Task: estimate the DFT-HSE06 result for Al3 As2 Bi1 Ga1 P1 [Cm].
Answer: unit cell volume (16 atoms) 388.3 Å³

Task: estimate the MACE-MPA-0 (machine-learned potential) result for Al1 C2 S1 Ti4 [P-6m2].
Answer: conventional cell volume 105.4 Å³ and number of formula units Z 1

Q: What does r2SCAN+rVV10 give for Ca2(O2)F2 [C2/m]?
A: The cell volume (12 atoms) is 156.6 Å³.

Task: estimate the r2SCANh result for Ag1 Li11 Nb4 O48 Te8 Zr4 [P1].
Answer: volume of the conventional unit cell (76 atoms) 842.8 Å³ and volume per atom 11.09 Å³

Q: What does DFT-HSE06 give for Cu1 O4 Sr2 Zn1 [P4/mmm]?
A: The cell volume V is 128.6 Å³ and the number of atoms in the cell is 8.

Q: What does PBE+D3(BJ) give for SbGaSe2Te [R3m]?
A: The unit cell volume (hexagonal axes) is 377.1 Å³ and the number of formula units Z is 3.

Q: What does DFT (LDA) give for Pd3In [Fmmm]?
A: The cell volume (16 atoms) is 244.6 Å³.

Q: What does r2SCAN+rVV10 give for Mo2 O8 W1 [P-3m1]?
A: The volume of the conventional unit cell is 165.6 Å³ and the number of formula units Z is 1.

Q: What does DFT-PBEsol give for Hg3Bi2 [Pn-3m]?
A: The unit cell volume is 334.4 Å³ and the number of formula units Z is 2.

Task: estimate the DFT-r2SCAN result for Nb2 S1 Si1 [P-6m2].
Answer: volume of the unit cell (Z = 1) 64.76 Å³

Q: What does CHGNet 0.3.0+D3(BJ) (machine-learned potential) give for rhombohedral In2O3?
A: The volume of the conventional unit cell (hexagonal axes) is 388.9 Å³ and the number of formula units Z is 6.

Q: What does MACE-MPA-0 (machine-learned potential) give for F1 Nb1 Se2 [Amm2]?
A: The cell volume V (16 atoms) is 442.7 Å³ and the volume per atom is 27.67 Å³.